[LDA] zinc-blende gallium antimonide: conventional cell volume = 222.4 Å³, number of formula units Z = 4, volume per atom = 27.80 Å³
[r²SCAN+U] tetragonal Sr5Mn5O13 in P4/m: conventional cell volume = 283.4 Å³, number of formula units Z = 1
[r2SCAN] trigonal Au4In3Sn3 in P3m1: conventional cell volume (10 atoms) = 236.1 Å³, volume per atom = 23.61 Å³
[PBEsol] cubic ordered Sn0.5Si0.5O2 in F-43m: conventional cell volume = 537.7 Å³, number of atoms in the cell = 24, volume per atom = 22.41 Å³
[r2SCAN] tetragonal MnPt4Al3 in I4/mmm: conventional cell volume (Z = 2) = 231.4 Å³, volume per atom = 14.46 Å³
[MACE-MPA-0 (machine-learned potential)] rhombohedral Sr2CuSi in R3m: conventional cell volume (hexagonal axes, 12 atoms) = 379.9 Å³
[PBE] tetragonal palladium dioxide in P42/mnm: conventional cell volume (6 atoms) = 66.57 Å³
[PBEsol0+SOC] tetragonal ordered Cd0.25Hg0.5Zn0.25S in I-42m: conventional cell volume = 370.4 Å³, number of atoms in the cell = 16
[HSE06] ScAgCuIn in F-43m: conventional cell volume (16 atoms) = 287.5 Å³
[r²SCAN+rVV10] triclinic Sn2PtSe3S3 in P1: conventional cell volume (Z = 1) = 213.0 Å³
[SevenNet-0 (machine-learned potential)] orthorhombic RuFeCu4 in Pmmm: conventional cell volume (6 atoms) = 74.18 Å³
[PBE] zinc-blende indium phosphide in F-43m: conventional cell volume = 211.6 Å³, number of formula units Z = 4
[LDA] rhombohedral MoSeTe in R3m: conventional cell volume (hexagonal axes, 9 atoms) = 195.5 Å³
[rev-vdW-DF2] trigonal TiSnPtS6 in P-31c: conventional cell volume (Z = 2) = 378.3 Å³, volume per atom = 21.02 Å³
[HSE06] monoclinic CoCu3 in C2/m (remark: doubtful): conventional cell volume = 95.19 Å³, number of formula units Z = 2
[PBE+D3(BJ)] trigonal HfMoNbS6 in P3m1: conventional cell volume = 168.6 Å³, number of formula units Z = 1
[r2SCAN] Cs6AuO2Cl in P-6m2: conventional cell volume (10 atoms) = 370.3 Å³
[r2SCAN] hexagonal ThPt2In in P63/mmc: conventional cell volume (8 atoms) = 172.2 Å³
[PBEsol] monoclinic RbLiMg3O4 in Cm: conventional cell volume = 227.7 Å³, number of formula units Z = 2, volume per atom = 12.65 Å³
[r²SCAN+rVV10] Li4Mg2CS2 in P-3m1: conventional cell volume = 129.2 Å³, number of atoms in the cell = 9
[r2SCAN] orthorhombic FrLiS in Cmcm: conventional cell volume = 440.4 Å³, number of atoms in the cell = 12, volume per atom = 36.70 Å³
[r2SCAN] tetragonal MgAg2ZrSe4 in I-42m: conventional cell volume (16 atoms) = 438.7 Å³
[PBEsol] orthorhombic SnCSi in Imm2: conventional cell volume = 203.4 Å³, number of formula units Z = 4, volume per atom = 16.95 Å³
[MACE-MPA-0 (machine-learned potential)] cubic NbW3 in Pm-3n: conventional cell volume (8 atoms) = 134.8 Å³, volume per atom = 16.85 Å³